- MgIn (P4/mmm): r2SCAN unit cell volume (2 atoms) 45.24 Å³
- Pt2Ta (Cmcm): SevenNet-0 (machine-learned potential) unit cell volume (12 atoms) 198.2 Å³
- K2Se3Te (Pnma): r²SCAN+rVV10 cell volume 815.3 Å³, number of formula units Z 4
- O21Se6Sr4V2 (Fdd2): B3LYP unit cell volume 4272 Å³, number of formula units Z 8